At the r²SCAN level, SrNi2Al9 [P6/mmm] shows a CV at 50 K of 48 J/(mol K), a CV at 100 K of 142 J/(mol K), a CV at 200 K of 236 J/(mol K), a CV at 298 K of 268 J/(mol K), a CV at 600 K of 290 J/(mol K) and a CV at 1000 K of 296 J/(mol K).
At the r2SCAN+rVV10 level, Cs2RbAs2Cl9 [P-3m1] shows a CV at 50 K of 167 J/(mol K), a CV at 100 K of 263 J/(mol K), a CV at 200 K of 321 J/(mol K), a CV at 298 K of 336 J/(mol K), a CV at 600 K of 346 J/(mol K) and a CV at 1000 K of 349 J/(mol K).
According to r²SCAN, SrBiSbO6 [P-31c] has a CV at 50 K of 34.2 J/(mol K), a CV at 100 K of 77.4 J/(mol K), a CV at 200 K of 137.7 J/(mol K), a CV at 298 K of 172.8 J/(mol K), a CV at 600 K of 208.8 J/(mol K) and a CV at 1000 K of 218.7 J/(mol K).
According to r2SCAN+U+rVV10, chromium pentafluoride (CrF5) [Pbcm] has a CV at 50 K of 27.6 J/(mol K), a CV at 100 K of 57.6 J/(mol K), a CV at 200 K of 94.8 J/(mol K), a CV at 298 K of 115.2 J/(mol K), a CV at 600 K of 138.0 J/(mol K) and a CV at 1000 K of 145.2 J/(mol K).